DFT results

- melt-quenched amorphous TiO2, arsenic incorporated on the titanium site (As_Ti), averaged over sites: HSE06 (remark: this method missed its lab check; a learned potential made the glass) vertical level above valence band (charge 0 to +1) 1.84 eV, vertical level below conduction band (charge 0 to +1) 2.39 eV, vertical level above valence band (charge 0 to -1) 3.82 eV, vertical level below conduction band (charge 0 to -1) 0.42 eV, vertical level above valence band (charge -1 to 0) 0.90 eV, vertical level below conduction band (charge -1 to 0) 3.35 eV
- amorphous Al2O3, interstitial O, mean over sites: HSE06 (remark: this method missed its lab check; a learned potential made the glass; only 3 of 6 sites gave a value) vertical level above valence band (charge -2 to -1) 0.37 eV, vertical level below conduction band (charge -2 to -1) 5.05 eV
- melt-quenched amorphous SrTiO3, aluminum incorporated on the titanium site (Al_Ti), averaged over sites: HSE06 (remark: this method missed its lab check; a learned potential made the glass) vertical level above valence band (charge 0 to -1) 2.87 eV, vertical level below conduction band (charge 0 to -1) 1.94 eV
- melt-quenched amorphous HfSiO4, cadmium incorporated on the silicon site (Cd_Si), averaged over sites: HSE06 (remark: this method missed its lab check; a learned potential made the glass; only 1 of 6 sites gave a value) vertical level above valence band (charge 0 to -1) 5.99 eV, vertical level below conduction band (charge 0 to -1) 0.02 eV
- melt-quenched amorphous AlN, holes trapped by the film itself, averaged over sites: HSE06 (remark: this method missed its lab check in oxides; a learned potential made the glass) vertical level above valence band (charge +1 to 0) 1.66 eV, vertical level below conduction band (charge +1 to 0) 1.86 eV
- melt-quenched amorphous HfO2, germanium incorporated on the hafnium site (Ge_Hf), averaged over sites: HSE06 (remark: this method missed its lab check; a learned potential made the glass) vertical level above valence band (charge -2 to -1) 1.47 eV, vertical level below conduction band (charge -2 to -1) 4.14 eV
- melt-quenched amorphous ZnSnO3, carbon interstitial (C_i), averaged over sites: HSE06 (remark: this method missed its lab check; a learned potential made the glass) vertical level above valence band (charge -2 to -1) 1.64 eV, vertical level below conduction band (charge -2 to -1) 0.88 eV
- melt-quenched amorphous La2O3, titanium incorporated on the lanthanum site (Ti_La), averaged over sites: HSE06 (remark: this method missed its lab check; a learned potential made the glass; only 1 of 6 sites gave a value) vertical level above valence band (charge 0 to -1) 4.61 eV, vertical level below conduction band (charge 0 to -1) 0.09 eV